Computed values

According to r2SCAN, orthorhombic Ru-Cu-Al compound Ru3CuAl4 (Pmmm) has a volume of the conventional unit cell of 105.3 Å³ and a number of atoms in the cell of 8.

According to Stillinger-Weber (force field), trigonal Cd2Hg4S3Se3 (P3m1) has a volume of the conventional unit cell (Z = 1) of 317.2 Å³.

According to r2SCAN+rVV10, monoclinic As2Bi3La6Te (C2/m) has a cell volume V (Z = 2) of 803.0 Å³ and a volume per atom of 33.46 Å³.

According to PBEsol, monoclinic SSc6SeTe (Cm) has a volume of the unit cell (18 atoms) of 370.4 Å³.

At the r2SCAN level, Mn5Fe2S8 (Cm) shows a unit cell volume of 643.2 Å³, a number of atoms in the cell of 30 and a volume per atom of 21.44 Å³.

According to PBE, rock-salt potassium chloride has a unit cell volume of 259.8 Å³ and a number of formula units Z of 4.

At the PBE level, tetragonal PbCaZr2O6 (lead calcium zirconium oxide) (P4/mmm) shows a cell volume (10 atoms) of 143.0 Å³ and a volume per atom of 14.30 Å³.

At the PBE level, KF (Fm-3m) shows a volume of the unit cell of 158.8 Å³ and a number of atoms in the cell of 8.

According to rMS-RPBEl, rhombohedral NaTbS2 (sodium terbium sulfide) (R-3m) has a unit cell volume (hexagonal axes) of 285.8 Å³, a number of atoms in the cell of 12 and a volume per atom of 23.82 Å³.

According to r2SCAN+rVV10, Tl3La2AcTe6 (C2/m) has a conventional cell volume of 915.1 Å³ and a number of formula units Z of 2.

At the PBEsol level, orthorhombic Hf2WTiO8 (hafnium tungsten titanium oxide) (Cmm2) shows a unit cell volume (Z = 2) of 279.7 Å³.

According to PBEsol, orthorhombic Co6Fe4MnNi4Pd (Fmmm) has a cell volume of 705.8 Å³, a number of formula units Z of 4 and a volume per atom of 11.03 Å³.